Simulation summary

Task: estimate the DFT (r2SCAN) result for Bi6SeO12 [R-3].
Answer: net magnetic moment 0.00 μB/atom

Q: What does PBEsol+DMFT give for trigonal Ga2Ni3Mn [P-3m1]?
A: The theoretical band gap is 0.00 eV.

Q: What does r2SCAN with HSE06's shift give for a-Si79H21 (mass density 2.302 g cm⁻³) (remark: a learned potential made the glass; this method failed a lab check: refractive index)?
A: The refractive index at 633 nm is 4.031.

Task: estimate the r2SCAN+rVV10 result for tetragonal BiThSb [P4/nmm].
Answer: reflectance (450 nm) 51 %, reflectance (550 nm) 51 %, reflectance (633 nm) 44 % and reflectance (650 nm) 43 %

Q: What does DFT (r2SCAN) give for tetragonal GaIn4Mg4 [I4/mmm]?
A: The mean Bader basin volume (Mg) is 8.5 Å³, the mean Bader basin volume (In) is 34.2 Å³ and the mean Bader basin volume (Ga) is 31.0 Å³.

Task: estimate the hybrid DFT (HSE06) result for hexagonal Y4C2SbAs [P-6m2] (remark: doubtful: it includes the strain energy of another functional's geometry).
Answer: formation energy -0.84 eV/atom

Q: What does DFT (r2SCAN) give for trigonal NbZrGeC [P-3m1]?
A: The absorption of a small sphere in water (400 to 700 nm) is 13 μm²/μm³ and the absorption of a small sphere in water (700 to 1350 nm) is 6.0 μm²/μm³.

Q: What does DFT (r2SCAN) give for Ge3N4 [I-43d]?
A: The largest longitudinal e is 0.28 C/m², the largest longitudinal d is 0.9 pC/N, the largest shear d is 1.5 pC/N, the size of hydrostatic d is 0.0 pC/N, the largest longitudinal g is 8.7 mV m/N and the largest thickness coupling k2 is 0.2 %.